Computed values

Task: estimate the r2SCAN result for SrHoNiH5 (P213).
Answer: unit cell volume (32 atoms) 387.2 Å³

Task: estimate the r2SCAN+rVV10 result for CuIn5Te8 (C2).
Answer: cell volume V (Z = 2) 955.6 Å³

Task: estimate the PW91 result for CsCl-type TiNi.
Answer: volume of the conventional unit cell (Z = 1) 27.20 Å³

Task: estimate the r2SCAN result for La3Mg2Pd3In (Amm2).
Answer: volume of the unit cell (Z = 2) 434.7 Å³